## tetragonal Fe3Ir (I4/mmm)
DFT-r2SCAN results
magnitude of the spin contribution to the iron magnetic moment in the presence of SOC: 3.01 μ_B
magnitude of the spin contribution to the iridium magnetic moment in the presence of SOC: 0.70 μ_B
total spin magnetic moment with spin-orbit coupling: 9.39 μB per formula unit

## Tl3CrS3 (P21/m)
r²SCAN+rVV10 results
magnitude of the spin contribution to the chromium magnetic moment in the presence of SOC: 2.79 μ_B

## orthorhombic Eu2OI2 (Ibam)
r²SCAN+rVV10 results
magnitude of the spin contribution to the europium magnetic moment in the presence of SOC: 6.63 μ_B
total spin magnetic moment with spin-orbit coupling: 13.95 μB per formula unit

## rhombohedral Rb4LaCe3Te8 (R-3m)
r²SCAN+rVV10 results
magnitude of the spin contribution to the cerium magnetic moment in the presence of SOC: 1.03 μ_B
total spin magnetic moment with spin-orbit coupling: 0.99 μB per formula unit

## LuFePoO6 (P-31c)
r²SCAN+U results
magnitude of the spin contribution to the iron magnetic moment in the presence of SOC: 4.02 μ_B

## monoclinic FeRh2Ir8 (C2/m)
DFT-r2SCAN results
magnitude of the spin contribution to the iron magnetic moment in the presence of SOC: 3.17 μ_B